{"compound": "Sb2OSe2", "space_group": "C2/m", "method": "r²SCAN+rVV10", "unit cell volume [Å³]": 478.0, "number of atoms in the cell": 20}